First-principles data

When Rh2ZnSn2 (space group P4/mbm) is calculated with r2SCAN meta-GGA, the formation energy relative to the convex hull is 112 meV/atom, the cohesive energy (E_coh) is 4.13 eV atom⁻¹, the Fermi-level density of states is 0.26 per eV per atom, the γ_band is 3.10 mJ/(mol K²), the density ρ is 9.70 g cm⁻³ and the formation energy with SOC is -0.348 eV atom⁻¹. We ran r2SCAN meta-GGA on Sr₂NiIrZn₆ (space group R-3m, #166) and found that its formation energy relative to the convex hull is 5 meV/atom, its cohesive energy (E_coh) is 2.73 eV atom⁻¹, its Fermi-level density of states is 0.40 per eV per atom, its γ_band is 9.3 mJ/(mol K²), its density ρ is 6.72 g cm⁻³ and its formation energy with SOC is -0.313 eV atom⁻¹. We ran r2SCAN meta-GGA on ZnIn₃Sn (space group P2₁/c, #14) and found that its formation energy relative to the convex hull is 69 meV/atom, its cohesive energy (E_coh) is 2.32 eV atom⁻¹, its Fermi-level density of states is 0.40 per eV per atom, its γ_band is 4.75 mJ/(mol K²), its density ρ is 7.06 g cm⁻³ and its formation energy with SOC is 0.062 eV atom⁻¹. We ran r2SCAN meta-GGA on Fe₅Zn₃ (space group Cmmm, #65) and found that its formation energy relative to the convex hull is 21 meV/atom, its cohesive energy (E_coh) is 3.46 eV atom⁻¹, its Fermi-level density of states is 0.49 per eV per atom, its γ_band is 9.28 mJ/(mol K²) and its density ρ is 7.99 g cm⁻³. We ran r2SCAN meta-GGA on Sc₁₂Ni₅Bi (space group Immm, #71) and found that its formation energy relative to the convex hull is 0.0 meV/atom, its cohesive energy (E_coh) is 4.51 eV atom⁻¹, its Fermi-level density of states is 0.79 per eV per atom, its γ_band is 33.5 mJ/(mol K²), its density ρ is 4.82 g cm⁻³ and its formation energy with SOC is -0.395 eV atom⁻¹. We ran r2SCAN meta-GGA on LaY₃B₂₄ (space group Pmmm, #47) and found that its formation energy relative to the convex hull is 11 meV/atom, its cohesive energy (E_coh) is 6.39 eV atom⁻¹, its Fermi-level density of states is 0.12 per eV per atom, its γ_band is 7.8 mJ/(mol K²) and its density ρ is 3.99 g cm⁻³. We ran r2SCAN meta-GGA on Cu₄AgAu (space group F-43m, #216) and found that its formation energy relative to the convex hull is 64 meV/atom, its cohesive energy (E_coh) is 3.61 eV atom⁻¹, its Fermi-level density of states is 0.30 per eV per atom, its γ_band is 4.26 mJ/(mol K²), its density ρ is 11.47 g cm⁻³ and its formation energy with SOC is 0.032 eV atom⁻¹. We ran r2SCAN meta-GGA on Zr2Al3 (space group Fdd2) and found that its formation energy relative to the convex hull is 8 meV/atom, its cohesive energy (E_coh) is 5.00 eV atom⁻¹, its Fermi-level density of states is 0.49 per eV per atom, its γ_band is 5.75 mJ/(mol K²) and its density ρ is 4.70 g cm⁻³. When it is measured, the density is 4.7 g/cm³ (X-ray density). When Li₂AgAs (space group P6₃/mmc, #194) is calculated with r2SCAN meta-GGA, the formation energy relative to the convex hull is 4 meV/atom, the cohesive energy (E_coh) is 2.77 eV atom⁻¹, the Fermi-level density of states is 0.04 per eV per atom, the γ_band is 0.40 mJ/(mol K²) and the density ρ is 4.79 g cm⁻³. We ran r2SCAN meta-GGA on Pd₃CuAu (space group C2/c, #15) and found that its formation energy relative to the convex hull is 13 meV/atom, its cohesive energy (E_coh) is 4.00 eV atom⁻¹, its Fermi-level density of states is 0.74 per eV per atom, its γ_band is 8.70 mJ/(mol K²), its density ρ is 12.98 g cm⁻³ and its formation energy with SOC is -0.087 eV atom⁻¹. We ran r2SCAN+rVV10 on Cs₃Rb₂US₆ (space group C2/m, #12) and found that its formation energy relative to the convex hull is 68 meV/atom, its cohesive energy (E_coh) is 3.76 eV atom⁻¹, its Fermi-level density of states is 0.81 per eV per atom, its γ_band is 22.9 mJ/(mol K²), its density ρ is 4.02 g cm⁻³ and its formation energy with SOC is -1.403 eV atom⁻¹. When PtTeI₂ (space group P2₁/m, #11) is calculated with r2SCAN+rVV10, the formation energy relative to the convex hull is 21 meV/atom, the cohesive energy (E_coh) is 3.14 eV atom⁻¹, the Fermi-level density of states is 0.02 per eV per atom, the γ_band is 0.24 mJ/(mol K²), the density ρ is 7.85 g cm⁻³ and the formation energy with SOC is -0.226 eV atom⁻¹. We ran r2SCAN meta-GGA on NiTe (space group R3m, #160) and found that its formation energy relative to the convex hull is 4 meV/atom, its cohesive energy (E_coh) is 3.65 eV atom⁻¹, its Fermi-level density of states is 0.53 per eV per atom, its γ_band is 2.48 mJ/(mol K²), its density ρ is 8.09 g cm⁻³ and its formation energy with SOC is -0.184 eV atom⁻¹. In experiments on NiTe (NiAs type, P63/mmc), the formation enthalpy is -8.52 kcal/mol (298 K). In experiments on NiTe (P63/mmc), the cohesive energy is 660 kJ/mol (heats of formation). In experiments on NiTe (imgreite, P63/mmc), the density is 8.47 g/cm³ (calculated from X-ray cell). We ran r2SCAN meta-GGA on LaY₂Ag₂ (space group Cmcm, #63) and found that its formation energy relative to the convex hull is 53 meV/atom, its cohesive energy (E_coh) is 3.79 eV atom⁻¹, its Fermi-level density of states is 0.86 per eV per atom, its γ_band is 10.15 mJ/(mol K²) and its density ρ is 6.52 g cm⁻³. When La₂As (space group I4/mmm, #139) is calculated with r2SCAN+rVV10, the formation energy relative to the convex hull is 38 meV/atom, the cohesive energy (E_coh) is 5.03 eV atom⁻¹, the Fermi-level density of states is 0.78 per eV per atom, the γ_band is 5.49 mJ/(mol K²) and the density ρ is 6.84 g cm⁻³. When Sr2Rh3As4 (space group P4mm) is calculated with r2SCAN meta-GGA, the formation energy relative to the convex hull is 55 meV/atom, the cohesive energy (E_coh) is 4.35 eV atom⁻¹, the Fermi-level density of states is 0.45 per eV per atom, the γ_band is 9.45 mJ/(mol K²) and the density ρ is 7.11 g cm⁻³. When Co₂VSe₄ (space group Cm, #8) is calculated with r2SCAN meta-GGA, the formation energy relative to the convex hull is 56 meV/atom, the cohesive energy (E_coh) is 3.98 eV atom⁻¹, the Fermi-level density of states is 0.31 per eV per atom, the γ_band is 5.18 mJ/(mol K²) and the density ρ is 6.67 g cm⁻³. When Y₄Au₅In (space group P4/mmm, #123) is calculated with r2SCAN meta-GGA, the formation energy relative to the convex hull is 110 meV/atom, the cohesive energy (E_coh) is 4.41 eV atom⁻¹, the Fermi-level density of states is 0.55 per eV per atom, the γ_band is 12.9 mJ/(mol K²), the density ρ is 10.72 g cm⁻³ and the formation energy with SOC is -0.831 eV atom⁻¹. We ran r2SCAN meta-GGA on Y₂Ru₂Zn₁₅ (space group R-3m, #166) and found that its formation energy relative to the convex hull is 21 meV/atom, its cohesive energy (E_coh) is 2.52 eV atom⁻¹, its Fermi-level density of states is 0.26 per eV per atom, its γ_band is 11.6 mJ/(mol K²) and its density ρ is 7.77 g cm⁻³. When Sc₃V₂Si₃ (space group P6₃/mcm, #193) is calculated with r2SCAN meta-GGA, the formation energy relative to the convex hull is 25 meV/atom, the cohesive energy (E_coh) is 5.15 eV atom⁻¹, the Fermi-level density of states is 0.29 per eV per atom, the γ_band is 5.44 mJ/(mol K²) and the density ρ is 4.00 g cm⁻³. We ran r2SCAN meta-GGA on ScOsGe (space group P-62m, #189) and found that its formation energy relative to the convex hull is 0.0 meV/atom, its cohesive energy (E_coh) is 6.04 eV atom⁻¹, its Fermi-level density of states is 0.23 per eV per atom, its γ_band is 1.62 mJ/(mol K²), its density ρ is 10.62 g cm⁻³ and its formation energy with SOC is -0.683 eV atom⁻¹. We ran r2SCAN meta-GGA on La₃Au₄Sn₂ (space group C2/m, #12) and found that its formation energy relative to the convex hull is 15 meV/atom, its cohesive energy (E_coh) is 4.47 eV atom⁻¹, its Fermi-level density of states is 0.27 per eV per atom, its γ_band is 5.67 mJ/(mol K²), its density ρ is 10.43 g cm⁻³ and its formation energy with SOC is -0.934 eV atom⁻¹. We ran r2SCAN meta-GGA on TaZn (space group Cmme, #67) and found that its formation energy relative to the convex hull is 119 meV/atom, its cohesive energy (E_coh) is 4.74 eV atom⁻¹, its Fermi-level density of states is 0.36 per eV per atom, its γ_band is 1.70 mJ/(mol K²), its density ρ is 12.72 g cm⁻³ and its formation energy with SOC is -0.025 eV atom⁻¹. When Nb₂RhIr₅ (space group Pbam, #55) is calculated with r2SCAN meta-GGA, the formation energy relative to the convex hull is 6 meV/atom, the cohesive energy (E_coh) is 7.40 eV atom⁻¹, the Fermi-level density of states is 0.33 per eV per atom, the γ_band is 6.16 mJ/(mol K²), the density ρ is 17.58 g cm⁻³ and the formation energy with SOC is -0.658 eV atom⁻¹.